compound & space group & functional & result \\
\hline
As6Hf4PbSn & No. 121 & HSE06 & volume of the conventional unit cell (Z = 2) 488.3 Å³; volume per atom 20.35 Å³ \\
NaGaGeSe3S & P1 & HSE06 & volume of the conventional unit cell 191.7 Å³; number of atoms in the cell 7 \\
IrPSe & No. 31 & r2SCAN-L & volume of the conventional unit cell 104.2 Å³; number of atoms in the cell 6; volume per atom 17.37 Å³ \\
BrClF2Pb2 & No. 99 & PBEsol & volume of the conventional unit cell (6 atoms) 124.6 Å³ \\
C3H3S2Br & Cmcm & r2SCAN+D4 & volume of the conventional unit cell (36 atoms) 618.5 Å³ \\
Ca3PbTe4 & No. 221 & PET-OMAD-S (machine-learned potential) & volume of the conventional unit cell 254.8 Å³; number of formula units Z 1; volume per atom 31.85 Å³ \\
MgSe6Ta2 & No. 44 & HSE06 & volume of the conventional unit cell (Z = 2) 449.3 Å³ \\
AsCl5Fr2 & No. 107 & r²SCAN & volume of the conventional unit cell 590.8 Å³; number of formula units Z 2; volume per atom 36.92 Å³ \\
GeSb2S7 & P-1 & r2SCAN+rVV10 & volume of the conventional unit cell (20 atoms) 601.2 Å³ \\
Cd2Mg4OS5 & No. 8 & PBEsol & volume of the conventional unit cell (24 atoms) 508.0 Å³ \\
MoSe2Te6Zr3 & No. 10 & r2SCAN+rVV10 & volume of the conventional unit cell (Z = 1) 339.8 Å³; volume per atom 28.31 Å³ \\
AgKNbO4Rb & No. 82 & r²SCAN & volume of the conventional unit cell 322.8 Å³; number of formula units Z 2 \\
Ca2SSe2Zn & No. 36 & r²SCAN & volume of the conventional unit cell 663.4 Å³; number of atoms in the cell 24; volume per atom 27.64 Å³ \\
Y2PtAgGa4 & Amm2 & r²SCAN & volume of the conventional unit cell 298.4 Å³; number of formula units Z 2 \\
AlO3Y & No. 74 & SevenNet-0 (machine-learned potential) & volume of the conventional unit cell (20 atoms) 208.8 Å³; volume per atom 10.44 Å³ \\
BMo2Sn & No. 160 & PET-OMat-S (machine-learned potential) & volume of the conventional unit cell (hexagonal axes, 12 atoms) 181.9 Å³ \\
CoGe3Pt2Ti3 & No. 155 & r²SCAN & volume of the conventional unit cell (hexagonal axes) 396.4 Å³; number of atoms in the cell 27; volume per atom 14.68 Å³ \\
Zr2N2O & C2/m & r²SCAN & volume of the conventional unit cell 280.8 Å³; number of atoms in the cell 20; volume per atom 14.04 Å³ \\
TiV2NbO8 & Pm & optB88-vdW & volume of the conventional unit cell (12 atoms) 206.2 Å³ \\
S3SeSn2 & No. 2 & LDA & volume of the conventional unit cell 267.7 Å³; number of formula units Z 2 \\
Sr2Au3Ga & Pmm2 & r²SCAN & volume of the conventional unit cell 151.9 Å³; number of atoms in the cell 6 \\
CLiNiRh2 & No. 123 & MS1 & volume of the conventional unit cell 59.10 Å³; number of atoms in the cell 5 \\
AlOsTaZn & No. 216 & r2SCANh & volume of the conventional unit cell (16 atoms) 237.0 Å³; volume per atom 14.81 Å³ \\
Pb5S4Te & No. 12 & PBEsol & volume of the conventional unit cell 542.2 Å³; number of formula units Z 2 \\